| Compound | Symmetry | Functional | Computed non-polar reference's band gap [eV] |
|---|---|---|---|
| PbZrO4 | I4_1md | r2SCAN meta-GGA | 1.88 |
| hexagonal Ga2S3 | - | r2SCAN meta-GGA | 2.41 |